Simulation summary

Calculations on Sr₄CuNi₃Ge₂Si₂ (#42) with r2SCAN yield a unit cell volume of 1159 Å³ and a number of atoms in the cell of 48.